We ran r2SCAN+U on TlFe(CO3)2 (space group R-3) and found that its distance to the convex hull is 0.0 meV atom⁻¹, its crystallographic density Dx is 4.87 g/cm³ and its E_form (SOC) is -1.494 eV per atom.
When Ra4AsI5 (space group Immm) is calculated with r2SCAN+rVV10, the distance to the convex hull is 68 meV atom⁻¹, the cohesive energy is 3.52 eV per atom, the crystallographic density Dx is 5.43 g/cm³ and the E_form (SOC) is -1.808 eV per atom.